First-principles data

Q: What does r²SCAN give for RaGeN$_{2}$ (Cmce)?
A: The distance to the convex hull is 0.0 meV atom⁻¹, the crystal binding energy relative to isolated atoms is 4.32 eV atom⁻¹, the crystallographic density D$_{x}$ is 7.76 g/cm3 and the heat of formation with spin-orbit effects included is -0.593 eV atom⁻¹.

Q: What does r²SCAN give for NbO$_{2}$F (Cc)?
A: The distance to the convex hull is 37 meV atom⁻¹, the crystal binding energy relative to isolated atoms is 6.31 eV atom⁻¹ and the crystallographic density D$_{x}$ is 4.03 g/cm3.
When NbO2F (cubic, Pm-3m) is measured, the density is 4 g/cm³ (298 K).

Task: estimate the r²SCAN result for eitelite Na$_{2}$Mg(CO$_{3}$)$_{2}$.
Answer: distance to the convex hull 0.0 meV atom⁻¹, crystal binding energy relative to isolated atoms 5.32 eV atom⁻¹ and crystallographic density D$_{x}$ 2.77 g/cm3
In experiments on it, the density is 2.73 g/cm³ (eitelite).

Task: estimate the r²SCAN result for Sc3GeC (Cmcm).
Answer: distance to the convex hull 49 meV atom⁻¹, crystal binding energy relative to isolated atoms 5.52 eV atom⁻¹ and crystallographic density D$_{x}$ 4.15 g/cm3